Computed values

the yttrium scandium indium nitride Y2Sc3In2N7 [R3m, no. 160] (under biaxial strain of -4.5% in the (0001) plane) was studied in DFT-HSE06, where its lattice strain Δd/d_0 of the (0001) planes equals 2.267 %.